DFT results

We ran HSE06+D3 on InSSbTe2 (space group Pm, no. 6) and found that its volume of the conventional unit cell is 288.4 Å³, its number of formula units Z is 2 and its volume per atom is 28.84 Å³.
When MnO6Si2Sr (space group Imm2, no. 44) is calculated with r²SCAN+U, the unit cell volume (Z = 2) is 185.6 Å³ and the volume per atom is 9.280 Å³.
When NaAlSe2 (space group I-42d) is calculated with mBEEF (remark: doubtful: it relaxed to a cell whose proportions differ from the given one's by over 8%), the volume of the conventional unit cell (Z = 4) is 420.4 Å³.
We ran DFT-LDA on GaPbV4 (space group P4/mmm, no. 123) and found that its unit cell volume is 86.74 Å³ and its number of atoms in the cell is 6.
When Bi2Sn3P6 (space group R3m) is calculated with vdW-DF2, the volume of the conventional unit cell (hexagonal axes, 33 atoms) is 892.1 Å³.
When α-zirconium (space group P63/mmc, no. 194) is calculated with PET-MAD-S 1.6 (machine-learned potential), the unit cell volume is 47.21 Å³ and the number of atoms in the cell is 2.
When MoSSe (space group P3m1, no. 156) is calculated with PET-OMAD-S+D3(BJ) (machine-learned potential), the conventional cell volume is 209.2 Å³ and the number of atoms in the cell is 12.
We ran r²SCAN on MoMnCo6 (space group Amm2) (remark: doubtful: the cells may be in different spin or electronic states, so their differences needn't come from the stated change) and found that its unit-cell volume is 182.1 Å³, its number of atoms in the cell is 16 and its volume per atom is 11.38 Å³.
We ran rev-vdW-DF2 on Ge3SnTe4 (space group Pm, no. 6) and found that its volume of the conventional unit cell is 232.5 Å³ and its number of formula units Z is 1.
We ran MACE-MPA-0 (machine-learned potential) on Y6WO12 (space group R-3) and found that its conventional cell volume (hexagonal axes) is 798.5 Å³ and its number of atoms in the cell is 57.
When Ca2IrO4 (space group Pbam, no. 55) is calculated with r²SCAN, the volume of the unit cell (14 atoms) is 173.7 Å³ and the volume per atom is 12.41 Å³.
When Sb4Sn3Sr (space group Pnma, no. 62) is calculated with r²SCAN+rVV10, the unit-cell volume (Z = 4) is 1028 Å³.
When Cu2InSn (space group P-6m2, no. 187) is calculated with GGA-PBE, the cell volume is 76.26 Å³, the number of formula units Z is 1 and the volume per atom is 19.07 Å³.
We ran SCAN on L12 YAl3 (space group Pm-3m) and found that its unit cell volume (Z = 1) is 76.06 Å³.
We ran PET-MAD-S 1.6 (machine-learned potential) on Al5P4Sb (space group Imm2, no. 44) and found that its unit cell volume is 441.5 Å³, its number of formula units Z is 2 and its volume per atom is 22.08 Å³.
When thorium digermanide (space group I41/amd, no. 141) is calculated with r²SCAN, the cell volume is 275.2 Å³, the number of formula units Z is 4 and the volume per atom is 22.93 Å³.
When wurtsalt ZnZrN2 (space group P3m1) is calculated with HSE, the unit cell volume (Z = 1) is 48.98 Å³.
We ran r²SCAN on HgO2Rb2 (space group I4/mmm, no. 139) and found that its cell volume V is 243.6 Å³ and its number of atoms in the cell is 10.
When AlCu3O6 (space group C2/m, no. 12) is calculated with r²SCAN, the volume of the conventional unit cell (Z = 2) is 194.0 Å³.
We ran GGA-PBEsol on Co3MnNi3Pt3W2 (space group P-1, no. 2) (remark: doubtful: it relaxed to a cell whose proportions differ from the given one's by over 8%) and found that its cell volume V is 149.8 Å³ and its number of formula units Z is 1.
We ran GGA-PBE on PrCoP4 (space group Pbam) and found that its conventional cell volume (Z = 4) is 456.0 Å³.
When SrZn2Ga2 (space group P4/nmm) is calculated with GGA-PBEsol, the volume of the conventional unit cell (10 atoms) is 197.1 Å³ and the volume per atom is 19.71 Å³.
When Au2Sn2Sr (space group I4/mmm, no. 139) is calculated with optPBE-vdW, the unit cell volume (10 atoms) is 264.6 Å³ and the volume per atom is 26.46 Å³.
We ran SCAN+rVV10 on Al2InNP2 (space group Imm2, no. 44) and found that its unit cell volume is 217.3 Å³ and its number of atoms in the cell is 12.
We ran GGA-PBEsol on elpasolite F6InNaRb2 and found that its cell volume (40 atoms) is 655.0 Å³.
When Re3SSe5 (space group Cm, no. 8) is calculated with r²SCAN+rVV10, the volume of the conventional unit cell (Z = 2) is 363.3 Å³.
When double perovskite Ba2MnO6Re is calculated with r²SCAN, the unit cell volume (Z = 4) is 544.0 Å³ and the volume per atom is 13.60 Å³.
When Cu4LaSi4Y (space group Cmmm, no. 65) is calculated with HSE12s, the unit-cell volume is 331.1 Å³ and the number of formula units Z is 2.
We ran r²SCAN on Sc4TaV3Ir8Sb8 (space group P-4) and found that its volume of the conventional unit cell (Z = 1) is 473.3 Å³.
We ran r²SCAN on CdCu2HfSe4 (space group I-42m, no. 121) and found that its volume of the conventional unit cell is 389.6 Å³ and its number of atoms in the cell is 16.
When Ag2Ni5Pd3 (space group C2, no. 5) is calculated with GAM, the unit-cell volume is 285.9 Å³ and the number of atoms in the cell is 20.
We ran vdW-DF2 on olivine-type GeMg2Se4 and found that its cell volume V (Z = 4) is 733.3 Å³.